Calculated properties

| Crystal | Symmetry | Case | Functional | Highest power factor over relaxation time (300 K) [×10¹⁰ W/(m K² s)] | Highest power factor over relaxation time (600 K) [×10¹⁰ W/(m K² s)] | Highest power factor over relaxation time (900 K) [×10¹⁰ W/(m K² s)] |
|---|---|---|---|---|---|---|
| C6H12O14P2Zn | No. 2 | electrons | r2SCAN with spin–orbit coupling | 7.8 | 11 | 11 |